Calculated properties

| formula | space group | functional | mean electronic dielectric constant ε∞ | average linear thermal expansion coefficient at 300 K [ppm/°C] | thermodynamic Grüneisen parameter γth at 300 K | molar heat capacity at constant pressure and 300 K [J/(mol K)] | entropy S at T = 298.15 K [J/(mol K)] | static refractive index n(0) averaged over directions |
|---|---|---|---|---|---|---|---|---|
| Rb₄I₃Br | Pm-3m | PBEsol | 2.797 | 43.75 | 1.728 | 211.60 | 469.68 | 1.672 |
| Li₈SeS₃ | Pm-3m | PBEsol | 4.092 | 22.38 | 1.221 | 258.6 | 252.1 | 2.023 |